Computed values

Crystal & Symmetry & Method & Result \\
\hline
Ge3CSi6 & Cm & DFT-PBE & cell volume V 383.7 Å³; number of formula units Z 2; volume per atom 19.18 Å³ \\
K$_{2}$CsBr$_{3}$ & P-3m1 & N12 & cell volume V (Z = 1) 242.0 Å³ \\
AlZn$_{3}$Sc$_{4}$ & R-3m & optPBE-vdW & cell volume V (hexagonal axes) 457.1 Å³; number of formula units Z 3 \\
Al$_{5}$Ta$_{3}$ & Pmmm & DFT-r2SCAN & cell volume V (Z = 1) 128.8 Å³; volume per atom 16.10 Å³ \\
NaCsPH & P3m1 & r2SCAN+rVV10 & cell volume V 107.1 Å³; number of formula units Z 1; volume per atom 26.77 Å³ \\
Pt$_{3}$RhSr$_{2}$Si$_{4}$ & P-4m2 & WC & cell volume V (Z = 1) 179.4 Å³ \\
Zr$_{2}$OSe$_{3}$ & P-3m1 & r2SCAN+rVV10 & cell volume V (Z = 2) 262.7 Å³; volume per atom 21.89 Å³ \\
MnFe3 & P63/mmc & MEAM (force field) & cell volume V 95.11 Å³; number of formula units Z 2; volume per atom 11.89 Å³ \\
InAu$_{2}$Ba$_{2}$ & C2/c & DFT-r2SCAN & cell volume V (20 atoms) 612.8 Å³; volume per atom 30.64 Å³ \\
AlMo$_{3}$Nb$_{3}$V & R3 & MACE-MPA-0 (machine-learned potential) & cell volume V (hexagonal axes) 396.3 Å³; number of atoms in the cell 24; volume per atom 16.51 Å³ \\
WPbS$_{3}$Se & P3m1 & rev-vdW-DF2 & cell volume V 131.0 Å³; number of atoms in the cell 6 \\
Pd2P & Fm-3m & DFT-PBEsol & cell volume V 180.1 Å³; number of formula units Z 4 \\